Simulation summary

We ran PBEsol on rhombohedral Ti₃InC₂ (No. 160) and found that its density is 5.97 g/cm^3 and its N(EF) is 0.24 per eV per atom.
We ran PBE on tetragonal ZrTaAl₂ (No. 123) (remark: doubtful) and found that its Fermi velocity averaged over the Fermi surface is 4.818 10⁵ m/s.
When a 2D slab of hexagonal InTe (No. 194) (2-layer-thick film) is calculated with PBE+D3(BJ), the energy of cleavage is 0.30 J m-2.
We ran PBEsol on MoV2 (Fd-3m) and found that its intrinsic resistivity at 300 K is 19.9 micro-ohm cm.
We ran r2SCAN on CoAlO3 (R-3) and found that its magnetic moment is 0.00 μB per atom.
When tetragonal CaTeBrF (No. 129) is calculated with r2SCAN+rVV10, the density is 4.66 g/cm^3, the decomposition energy (negative if stable) is 46 meV/atom, the cohesive energy is 4.23 eV per atom and the N(EF) is 0.08 per eV per atom.
We ran r2SCAN on Ni4HgB4 (Pmmn) and found that its magnetic moment is 0.00 μB per atom.
We ran r2SCAN on orthorhombic Na₂H₂S₃O₁₀F₂ (No. 18) and found that its high-frequency dielectric constant ε∞ (r2SCAN) is 2.01.
We ran PBE on tetragonal CsTl₄F₅ (No. 87) and found that its density is 6.98 g/cm^3, its decomposition energy (negative if stable) is 27 meV/atom and its cohesive energy is 3.34 eV per atom.
When monoclinic CsSiN₂H (No. 15) is calculated with r2SCAN, the heat of formation is -0.78 eV per atom.
When tetragonal LiCuO (No. 139) is calculated with r2SCAN, the average electron effective mass is 0.65 m_e.
We ran r2SCAN+U on tetragonal Ac₂NiMnO₆ (No. 87) and found that its (V_↑↑ − V_↑↓)/V_↑↓ is -0.21 % and its moment magnitude with parallel spin alignment relative to that with antiparallel alignment is 1.02.
We ran HSE06+D3 on monoclinic Tl₂CdHfO₄ (No. 10) and found that its calculated band-gap energy is 1.21 eV.
When rhombohedral RbFe₃Ni₂As₂ (No. 166) is calculated with r2SCAN, the density is 6.24 g/cm^3, the cohesive energy is 4.01 eV per atom and the N(EF) is 0.54 per eV per atom.
We ran VASP (PBEsol with hybrid band edges) on Si, doped with 10^20.7 cm⁻³ B, grown at 900 °C and found that its log₁₀ of the valence-band hole concentration in cm⁻³ is 20.68, its solid solubility as log10(atoms/cm³) is 19.36 and its dopant chemical potential relative to saturation is 0.678 eV.
We ran r2SCAN+rVV10 on monoclinic Hg₂UO₄ (No. 12) and found that its heat of formation is -2.00 eV per atom.